{"compound": "BaAlGeH", "space_group": "P3m1, #156", "system": "under biaxial strain of -2% in the (0001) plane", "method": "BLYP", "calculated smallest direct gap [eV]": 1.199}
{"compound": "Cu3NbS4", "space_group": "I-42m, #121", "method": "PET-MAD-S 1.6 (machine-learned potential)", "formation energy [eV/atom]": -0.68}
{"compound": "MnCo2B3", "space_group": "Cmcm, #63", "method": "r2SCAN meta-GGA", "density [g/cm³]": 7.16, "energy above competing phases [meV/atom]": 57, "cohesive energy [eV/atom]": 5.50, "states at Fermi level [per eV per atom]": 0.39}
{"compound": "RhMo(OH)6", "space_group": "R3", "method": "r²SCAN+U+rVV10", "volume [Å³/atom]": 8.0}